Calculated properties

r2SCAN+rVV10 gives orthorhombic Ag3TeI in Pmmn a volume of 25 Å³/atom.
LAK gives Pb2SSe in R-3m a volume of 30 Å³/atom.
PBE+D3(BJ) gives a 2D form of monoclinic SnHfS2Se2 in P2/m (2-layer-thick film) a cleavage energy of 0.4 J/m2.
r2SCAN+rVV10 predicts that orthorhombic HgCu2C4N4 in Pmmm has a volume of 11 Å³/atom.
r2SCAN gives orthorhombic TiNd2S5 in Pbam (remark: 4f moments left out) a net moment of 0.0 μB/atom.
HSE06 gives orthorhombic PbCsSb in Cmc21 a calculated band gap of 0.6 eV.
PET-OMat-S (machine-learned potential) predicts that Hf2MoTiN4 in I4/mmm has an elastic constant C44 of 72.63 GPa, a Poisson's ratio (Hill average) of 0.322, a longitudinal speed of sound in a polycrystal of 6.269 km/s, a transverse speed of sound in a polycrystal of 3.214 km/s and an elastic Debye temperature of 484.2 K.
r2SCAN+rVV10 gives triclinic Zr2Te4O11Cl2 in P-1 a lowest optical vibration at Γ of 44 cm⁻¹, a highest vibration at Γ, with the longitudinal shift of 947 cm⁻¹ and a least principal static permittivity of 11.66.